Simulation summary

With HSE06, we obtain for orthorhombic Cs2P4O11 [No. 18] a unit cell volume of 736.4 Å³ and a number of atoms in the cell of 34. Calculations on olivine-type LiCoPO4 with HSE06 yield a unit cell volume of 284.5 Å³, a number of atoms in the cell of 28 and a volume per atom of 10.16 Å³. Calculations on trigonal Cd2HgSeTe2 [No. 156] with revTPSS yield a unit cell volume (6 atoms) of 199.7 Å³ and a volume per atom of 33.29 Å³. With rVV10, we obtain for gray As [No. 166] a unit cell volume (hexagonal axes, 6 atoms) of 142.6 Å³. Calculations on Pb2LaF7 [P1] with r²SCAN yield a unit cell volume of 779.0 Å³, a number of atoms in the cell of 50 and a volume per atom of 15.58 Å³. Calculations on hexagonal LaMgPt [No. 189] with r²SCAN yield a unit cell volume (Z = 3) of 211.8 Å³. Calculations on trigonal RbScSe2 [No. 164] with r²SCAN yield a unit cell volume (4 atoms) of 111.6 Å³ and a volume per atom of 27.91 Å³. Calculations on Pt3Cu3Al2 [R-3m] with PBE yield a unit cell volume (hexagonal axes) of 334.8 Å³ and a number of formula units Z of 3. With HSE06, we obtain for orthorhombic Ca3CdO4 [No. 65] a unit cell volume of 216.8 Å³ and a number of atoms in the cell of 16. Calculations on tetragonal YNiCuSi2 [No. 119] with r²SCAN yield a unit cell volume (Z = 2) of 151.5 Å³. With PBE+U, we obtain for monoclinic CoMnP2O8 [No. 11] a unit cell volume (Z = 2) of 283.4 Å³ and a volume per atom of 11.81 Å³. Calculations on orthorhombic Yb2AlGe3 [No. 62] with r²SCAN yield a unit cell volume of 513.4 Å³ and a number of formula units Z of 4. With PBEsol, we obtain for zinc-blende BeS [F-43m] a unit cell volume (Z = 4) of 113.4 Å³ and a volume per atom of 14.18 Å³. With r²SCAN, we obtain for rhombohedral Hg4STe3 [No. 160] a unit cell volume (hexagonal axes) of 795.7 Å³ and a number of formula units Z of 3. Calculations on monoclinic MgAl2Ge3 [No. 10] with PBEsol yield a unit cell volume (Z = 1) of 106.4 Å³ and a volume per atom of 17.74 Å³. With Stillinger-Weber (force field), we obtain for orthorhombic Cd3Se2Te [No. 21] a unit cell volume of 712.6 Å³ and a number of formula units Z of 4.